* Ti2W2S5Se3 (Cm): r²SCAN+D3(BJ) formation energy -1.02 eV per atom